According to an estimate of the light of Eu²⁺ (r2SCAN+U ΔSCF, scaled to measurement, and a learned potential's force constants for a structure that it relaxed and DFT didn't), K₂SiS₃ (C2/m) has an estimated energy of Eu²⁺'s 5d-4f emission of 1.99 eV.